Simulation summary

crystal; space group; theory; copper 3d occupation number per atom; centroid of the occupied Cu 3d PDOS (E_F = 0) [eV]; gallium 4s occupation number per atom; centroid of the occupied Ga 4s PDOS (E_F = 0) [eV]; gallium 4p occupation number per atom; centroid of the occupied Ga 4p PDOS (E_F = 0) [eV]
SrCu2Ga2; I4/mmm; r2SCAN meta-GGA; 9.7; -3.16; 1.4; -6.10; 2.5; -2.77